[DFT-PBEsol] Zr₆FeGaSn in P6̄: E_mix (ref. Zr₆FeGa₂ and Zr₆FeSn₂, both P6̄2m) = 1.129 meV per atom